Compound; Symmetry; System; Theory; Remark; n∞ (orientational average)
Lu3ScSe3O4; Amm2; on the lattice of Lu3ScS3O4; DFT-PBEsol; doubtful; 3.857